## triclinic Zn3InAlSe3S3 in P1
DFT (PBEsol) results
E_f: -0.73 eV atom⁻¹

## tetragonal ScNi4Cu2 in I4/mmm
r2SCAN meta-GGA results
E_f: -0.13 eV atom⁻¹

## tetragonal CuRhTiO4 in P4122
r2SCAN+U results
E_f: -1.85 eV atom⁻¹

## monoclinic Au4SnSb in C2/m
OFR2 results
E_f: 0.00 eV atom⁻¹

## orthorhombic HfV2Ta6C6 in Immm
OFR2 results
remark: doubtful: it includes the strain energy of another functional's geometry
E_f: -0.62 eV atom⁻¹

## trigonal Cu2Mg11S12 in P-3m1
r2SCAN meta-GGA results
E_f: -1.46 eV atom⁻¹

## trigonal KSrTlCl6 in P312
DFT-LDA results
remark: doubtful: it includes the strain energy of another functional's geometry
E_f: -1.74 eV atom⁻¹

## tetragonal ordered Ga0.75Al0.25Sb in I-42m
r2SCAN+rVV10 results
E_f: -0.21 eV atom⁻¹